Calculated properties

ordered NbPtS2Te0.5Se1.5 [P1] by PET-OMAD-S (machine-learned potential) (remark: doubtful: it includes the strain energy of another functional's geometry) => energy of mixing ΔE_mix (reference states: NbPtS2Se2 and NbPtS2Te2, both in space group Cm) -6.213 meV/atom